formula  symmetry  system  functional  remark  calculated band-gap energy [eV]  experimental value
Cd2GeSiP4  I-4, no. 82  -  DFT (r2SCAN)  -  1.61  -
Rb2MnF5Br  I4mm  -  hybrid DFT (HSE06)  -  2.75  -
Cu3Si2  R-3m, no. 166  -  DFT (r2SCAN)  -  0.00  -
Sr2MnO4  I4/mmm  +2.4% biaxial strain in the (100) plane  hybrid DFT (HSE06)  not the ground state  1.07  -
HfZn3AlGa2  C2/m, no. 12  C2/m ordering, 33% unlike pairs  hybrid DFT (HSE06)  -  0.00  -
InBi  P4/nmm, no. 129  [100], [001] shear strain component = +1.5%  HSEsol  -  0.00  -
K2TeBr4I2  I4/m, no. 87  (001)-plane biaxial strain: +3%  hybrid DFT (HSE06)  -  2.35  -
Ga2AlPSb2  P3m1, no. 156  under biaxial strain of +2% in the (10-10) plane, other dimensions fixed  DFT-PBEsol  -  0.00  -
monoclinic ScOF  P21/c  -  DFT (r2SCAN)  -  5.04  -
NiPd2Te2  Ibam  -  hybrid DFT (HSE06)  -  0.00  -
PuPO4 monazite  -  -  hybrid DFT (HSE06)  -  3.49  -
TaNi2  P6/mmm, no. 191  lattice fixed to that of MoNi2  AM05  -  0.00  -
Ba5Ga2N4  Cmce  -  hybrid DFT (HSE06)  -  0.00  -
AlSe  P63/mmc  -  HSE06+D3  -  1.62  -
KMoH2Br8  P-1, no. 2  -  hybrid DFT (HSE06)  -  1.12  -
Na2Ni3Cl8  R-3m, no. 166  -  hybrid DFT (HSE06)  -  4.30  -
TiPd6Te  P4/mmm  -  DFT (r2SCAN)  -  0.00  -
KSn5Br11  C2/m, no. 12  -  r2SCAN+rVV10  -  2.29  -
AuAg2Sn4  C2/m, no. 12  (001)-plane biaxial strain: -1.5%  HSE12s  -  0.00  -
Ba2PtS3  Immm, no. 71  -  r2SCAN+rVV10  -  0.00  -
TmRuF7  P2_1/m, no. 11  -  hybrid DFT (HSE06)  4f levels left out  2.57  -
LaCr2P2  I4/mmm, no. 139  (101)-oriented surface, 3.6 Å thick film  PBEsol+DMFT  -  0.00  -
RuAg  Pm-3m, no. 221  -  hybrid DFT (HSE06)  -  0.00  -
TiTa3N6  Cmcm, no. 63  -  DFT (r2SCAN)  -  0.00  -
Cs2Cd3Te4  Ibam  on the r2SCAN+rVV10 structure  PBE0  -  3.12  band gap 2.45 eV (direct)
CsLa2AgS4  Cmcm, no. 63  -  hybrid DFT (HSE06)  -  2.36  -
HgCdTe2  P3221  -  HSE06+D3  -  1.31  -
HgAl2S4  I-4, no. 82  -  hybrid DFT (HSE06)  -  3.13  -
SeS2  C2, no. 5  +1.5% uniaxial deformation along [010], cell otherwise fixed  DD-RSH-CAM  -  2.66  -
Ru2Al3  I4/mmm, no. 139  (110)-oriented surface, 8.7 Å thick film  DFT (r2SCAN)  -  0.00  -
Pb4CdTe5  Immm  -  DFT (LDA)  doubtful: the gap is so narrow that the bands may be crossed or inverted  0.10  -
LiHgBr3  Pnma, no. 62  -  hybrid DFT (HSE06)  -  3.12  -